Within HSE06 hybrid DFT, monoclinic CaNb₂S₆ (space group C2/m) (-3% uniaxial strain along [100]) is found to have a theoretical energy gap of 1.68 eV.
Within HSE06 hybrid DFT, rhombohedral PbGe₃ (space group R3m) is found to have a D(E) averaged from about 0.2 eV below to about 0.2 eV above EF of 0.076 states/eV per atom.
Mgᵢ in trigonal BaMg₂Sb₂ (space group P-3m1) (in the growth that favours it most) was studied in r2SCAN+rVV10 with HSE06 band edges (remark: further charges may be stable), where its defect formation energy ΔHD,q (q = +2, EF = EV) equals -0.78 eV, its defect formation energy ΔHD,q (q = +1, EF = EV) equals 0.49 eV and its defect formation energy ΔHD,q (q = 0, EF = EV) equals 1.84 eV.
Within r2SCAN meta-GGA, rhombohedral Sc₄CoRu₂In (space group R-3m) is found to have a magnetic moment per atom of 0.00 μB/atom.
tetragonal Rb₂TcCl₆ (space group I4/mmm) was studied in r2SCAN+rVV10, where its average technetium spin moment with its induced spin polarisation included equals 3 Bohr magnetons.
Within SG4, RbN3 (space group R-3m) (remark: doubtful) is found to have a hole eff. mass (directional harmonic avg.) of 2.391 mₑ.
Within r2SCAN meta-GGA, MgZrGaAl (space group Pmmm) is found to have an absorption cross section per unit volume of a small sphere in water from 400 to 700 nm of 12 μm²/μm³ and an absorption cross section per unit volume of a small sphere in water from 700 to 1350 nm of 6.4 μm²/μm³.
Within HSE06+SOC, monoclinic CdSbP (space group C2) is found to have an intrinsic thermopower along the most conductive direction at 600 K of 411 μV K⁻¹, an intrinsic thermopower along the most conductive direction at 900 K of 228 μV K⁻¹, a Seebeck coefficient S of the undoped material at 600 K along the axis of second-highest conductivity of -330 μV K⁻¹, a Seebeck coefficient S of the undoped material at 900 K along the axis of second-highest conductivity of -199 μV K⁻¹, a thermoelectric power of the undoped crystal along its least conducting principal axis at 600 K of -632 μV K⁻¹ and a thermoelectric power of the undoped crystal along its least conducting principal axis at 900 K of -435 μV K⁻¹.
La_Si in amorphous Si₄₂.₈₆N₅₇.₁₄ (mean over sites) was studied in HSE06 hybrid DFT (remark: this method failed its lab check in oxides; a learned potential made the glass; the carrier often lies away from the defect), where its (0/-) defect level above the top of the valence band equals 0.82 eV and its (0/-) defect level below the bottom of the conduction band equals 3.39 eV.
Within r2SCAN+rVV10, monoclinic RbPb₂InCl₈ (space group P2/m) is found to have an occupied In 5s band centre relative to the VBM of -6.58 eV, a number of electrons in occupied 5p states per In atom of 1.4, a number of electrons in occupied 3p states per Cl atom of 5.5 and an occupied Cl 3p band centre relative to the VBM of -1.75 eV.
orthorhombic BeSiN₂ (space group Pna2₁) was studied in HSE06 hybrid DFT, where its theoretical energy gap equals 6.50 eV.
A neutral H interstitial in CsMnCl3 (space group Pm-3m) (30-atom cell, from the pure elements) was studied in r2SCAN meta-GGA, where its E_form equals 2.06 eV.